First-principles data

With r2SCAN+DMFT at 600 K with a fixed double counting, paramagnetic, from the conductivity under 0.5 eV, we obtain for Fe$_3$Ni$_{13}$ (space group P-6m2, No. 187) a plasma energy of the conductivity under 0.5 eV by DMFT of 5.23 eV.